DFT results

DFT-r2SCAN predicts that ScNbO3 (Pca21) has a unit cell volume of 236.8 Å³ and a number of formula units Z of 4. r2SCAN+U predicts that Co3TeO8 (P1) has a volume of the unit cell of 111.4 Å³ and a number of formula units Z of 1. PET-MAD-S 1.6 (machine-learned potential) gives Ti4As4Te3Se (C2) a unit-cell volume of 479.9 Å³ and a number of atoms in the cell of 24. DFT-PBEsol predicts that HfSn2SiO8 (Immm) has a volume of the unit cell of 268.3 Å³, a number of atoms in the cell of 24 and a volume per atom of 11.18 Å³. r2SCAN+rVV10 gives TmIrTe (F-43m) a cell volume V of 265.9 Å³, a number of formula units Z of 4 and a volume per atom of 22.16 Å³. DFT-PBEsol gives TlNbO3 (R3m) a unit cell volume (hexagonal axes, 15 atoms) of 203.1 Å³. PET-MAD-S 1.6 (machine-learned potential) predicts that Hg2Zn3S3Se2 (R3m) has a unit cell volume (hexagonal axes) of 698.7 Å³ and a number of formula units Z of 3. AM05 gives Cs2GeCl4Br2 (I4/mmm) a unit cell volume (18 atoms) of 591.0 Å³. DFT-r2SCAN gives MgCrN2 (Pna21) a unit cell volume (Z = 4) of 186.4 Å³. r2SCAN+SOC predicts that LiAgPb2I6 (R3) has a cell volume (hexagonal axes) of 1147 Å³, a number of atoms in the cell of 30 and a volume per atom of 38.22 Å³. PET-OMat-S (machine-learned potential) predicts that MgLa3Al (Cmcm) has a unit cell volume (Z = 4) of 620.3 Å³. DFT-PBEsol predicts that Hf3Pd2Al3 (P-62m) has a cell volume (8 atoms) of 143.5 Å³ and a volume per atom of 17.93 Å³. DFT-r2SCAN gives BaNb8O14 (Pbam) a conventional cell volume (46 atoms) of 574.5 Å³. DFT-r2SCAN predicts that NpCuAsH (P4/nmm) has a unit cell volume of 120.6 Å³, a number of atoms in the cell of 8 and a volume per atom of 15.07 Å³. DFT-r2SCAN gives MgY2Ni9 (R3m) (remark: doubtful) a unit cell volume (hexagonal axes) of 489.1 Å³ and a number of atoms in the cell of 36. DFT-PBE predicts that TiBiFe2O6 (R3) has a unit cell volume (hexagonal axes) of 354.0 Å³ and a number of atoms in the cell of 30.